- Ba2SrWO6 (C2/m): r2SCAN unit cell volume 318.3 Å³, number of formula units Z 2
- rock-salt sodium bromide (Fm-3m): revPBE unit cell volume 235.7 Å³, number of formula units Z 4
- 2H-MoTe2 (P63/mmc): r2SCAN unit cell volume 162.1 Å³, number of atoms in the cell 6
- CaCu2In4 (Pnma): r2SCAN unit cell volume 588.3 Å³, number of atoms in the cell 28, volume per atom 21.01 Å³
- CuAl (P4/mmm): PET-OMat-S (machine-learned potential) unit cell volume (Z = 1) 26.67 Å³
- Cs2PbSnF6 (P4/mmm): SevenNet-0 (machine-learned potential) unit cell volume (10 atoms) 228.6 Å³, volume per atom 22.86 Å³
- ZrVN2 (Pmmn): PET-OMat-S (machine-learned potential) unit cell volume 85.03 Å³, number of atoms in the cell 8
- Ag15InAl16Se24S8 (P1): r2SCANh unit cell volume (64 atoms) 1526 Å³, volume per atom 23.85 Å³
- BaSnS2 (P21/c): r2SCAN unit cell volume 473.2 Å³, number of atoms in the cell 16
- Ba2IrPt2B2 (C2/m): r2SCAN unit cell volume 257.2 Å³, number of atoms in the cell 14
- VRe2B (Cmcm): r2SCAN unit cell volume (16 atoms) 192.3 Å³
- vacancy-ordered double perovskite rubidium hexabromotitanate(IV): r2SCAN unit cell volume 1178 Å³, number of formula units Z 4
- ZnPd2In (Fm-3m): LDA unit cell volume 239.6 Å³, number of formula units Z 4
- Au3Ni4In2 (C2/m): vdW-DF3-opt2 unit cell volume 267.7 Å³, number of formula units Z 2
- Sr2LaCu3O6 (Cmcm): r2SCAN unit cell volume (48 atoms) 692.6 Å³, volume per atom 14.43 Å³
- KBaTi2O6 (Fm-3m): PBEsol unit cell volume 490.8 Å³, number of formula units Z 4
- Na5Ce2F12 (C2/m): r2SCAN+U unit cell volume 521.0 Å³, number of atoms in the cell 38
- Rb4HCl3 (Pm-3m): r2SCAN unit cell volume (8 atoms) 279.8 Å³, volume per atom 34.97 Å³
- Sr2AuO2Br (R-3m): PBEsol unit cell volume (hexagonal axes, Z = 3) 406.3 Å³
- TaTiFe (Imma): PET-OMat-S (machine-learned potential) unit cell volume 178.9 Å³, number of formula units Z 4
- RbHg3 (P63/mmc): r2SCAN unit cell volume (8 atoms) 265.0 Å³
- LiYRhSb (F-43m): PBEsol unit cell volume (16 atoms) 282.5 Å³
- Rb4ZrTiSb4 (I222): PBEsol unit cell volume 816.1 Å³, number of atoms in the cell 20
- WCu5Al4 (P4/mmm): PBEsol unit cell volume 128.8 Å³, number of formula units Z 1
- SiGe (P63mc): PBEsol unit cell volume 254.5 Å³, number of formula units Z 6
- GaTi21O11 (R3m): r2SCAN unit cell volume (hexagonal axes, Z = 3) 1206 Å³, volume per atom 12.18 Å³
- CuSbF4 (Cmmm): SevenNet-l3i5 (machine-learned potential) unit cell volume (Z = 2) 186.3 Å³
- Mg2CdPCl3 (P4/mmm): PBE unit cell volume (7 atoms) 153.5 Å³, volume per atom 21.93 Å³
- K6MnCl8 (Fm-3m): PBE unit cell volume (60 atoms) 1951 Å³
- Ba4PBiO (I4mm): PBEsol unit cell volume (Z = 2) 472.8 Å³
- Th2PaP4 (I-42d): r2SCAN unit cell volume 626.4 Å³, number of formula units Z 4
- Pt3Nb2S8 (P-3m1): r2SCAN+rVV10 unit cell volume (Z = 1) 321.2 Å³, volume per atom 24.71 Å³